- CuBC4N4 in P-43m: r²SCAN formation energy 0.21 eV/atom
- MoSeTe in Pmn2$_{1}$, orthorhombic, nanosheet, 1 layer: r2SCAN+D3(BJ) cleavage energy 0.36 J/m2
- AsMnSe3 in C2/m: LDA (remark: doubtful: it includes the strain energy of another functional's geometry) formation energy -0.15 eV/atom
- β-Sn in I41/amd, -1% biaxial strain in the (001) plane: PBEsol lattice constant a 5.770 Å, lattice constant c 3.182 Å, density 7.444 g/cm³, mean distance to the nearest neighbour 2.993 Å, shortest distance from Sn to its first shell of neighbours 2.993 Å, longest distance from Sn to its first shell of neighbours 3.182 Å; vs experiment: unstrained Sn (white tin (tetragonal), I41/amd): a = 5.82, c = 3.16 Å; unstrained Sn (white tin (β, body-centred tetragonal), I41/amd): density = 7.3 g/cm³